Simulation summary

At the hybrid DFT (HSE06) level, monoclinic PtCo3Fe (P21/m, monoclinic) (at 8 GPa) shows a density of states within about 0.2 eV of the Fermi energy of 0.260 states/eV per atom, a DOS spin polarization near EF of -31.73 % and a highest spin moment of any atom of 3.382 Bohr magnetons.